Compound; Space group; System; experimental value; Theory; Remark; Result
Cr7Ir; I4/mmm; -; -; r²SCAN; doubtful; "lattice constant a 4.180 Å; lattice constant c 12.14 Å; density 8.706 g/cm³; mean distance to the nearest neighbour 2.564 Å"
rhombohedral perovskite lanthanum aluminate; -; -; a = 3.791 Å (rhombohedral perovskite, pseudocubic cell); vdW-DF2; -; "lattice constant a 5.494 Å; lattice constant c 13.400 Å"
SnPtS4; P3m1; biaxially strained by -2% in the (0001) plane; -; rev-vdW-DF2; -; "lattice constant a 3.549 Å; lattice constant c 11.40 Å; density 5.904 g/cm³; mean distance to the nearest neighbour 2.476 Å; shortest distance from Pt to its first shell of neighbours 2.396 Å; longest distance from Pt to its first shell of neighbours 2.399 Å"
LaAs2; P21/c; -; LaAs2 (high-temperature LaAs2 type (above 750 C), C2/c): density = 6.389 g/cm³ (B2/b setting, gamma = 135.16 deg, X-ray diffraction); GGA-PBEsol; -; "lattice constant a 4.183 Å; lattice constant b 6.834 Å; lattice constant c 10.64 Å; density 6.599 g/cm³; mean distance to the nearest neighbour 2.669 Å; β of the conventional cell 107.1 °"